Calculated properties

crystal	space group	method	result
NaVOBr3Cl	P1, No. 1	r2SCAN+rVV10	unit cell volume 162.4 Å³; number of atoms in the cell 7
Ni2AuZn	I4/mmm, No. 139	DFT (PBEsol)	unit cell volume 101.3 Å³; number of formula units Z 2
YScInN3	P3m1	DFT (PBEsol)	unit cell volume 75.87 Å³; number of formula units Z 1
CdSiS	P3m1, No. 156	rev-vdW-DF2	unit cell volume (3 atoms) 66.45 Å³
Al2Ga2GeO8	C2/m	SevenNet-l3i5 (machine-learned potential)	unit cell volume (26 atoms) 283.4 Å³; volume per atom 10.90 Å³
Nb3MoS7Se	P3m1	PBE+D3(BJ)	unit cell volume (Z = 1) 223.2 Å³
Zr2CoNiSi2	C2/m	PET-OMat-S (machine-learned potential)	unit cell volume 179.1 Å³; number of formula units Z 2
LiMgAs	F-43m, No. 216	HSEsol	unit cell volume (Z = 4) 230.4 Å³
CaFe2O4-type SrIn2O4	-	r2SCAN meta-GGA	unit cell volume 372.1 Å³; number of formula units Z 4
Ta2WTi3	Amm2, No. 38	PET-MAD-S 1.6 (machine-learned potential)	unit cell volume 207.3 Å³; number of atoms in the cell 12
PbSnO3	I4/mcm, No. 140	r2SCAN meta-GGA	unit cell volume (20 atoms) 270.5 Å³
Nb2Si3Te	P4mm	r2SCAN meta-GGA	unit cell volume 102.4 Å³; number of atoms in the cell 6; volume per atom 17.06 Å³
ZnBe3Te4	P-43m, No. 215	r2SCAN meta-GGA	unit cell volume 192.8 Å³; number of atoms in the cell 8
ScP3O8F2	P1, No. 1	r2SCAN meta-GGA	unit cell volume (14 atoms) 191.9 Å³; volume per atom 13.71 Å³
NaBaZrTaO6	F-43m, No. 216	DFT-LDA	unit cell volume (Z = 4) 532.9 Å³
Ca2CrRe2O12	P2_1, No. 4	r2SCAN meta-GGA	unit cell volume 574.9 Å³; number of formula units Z 2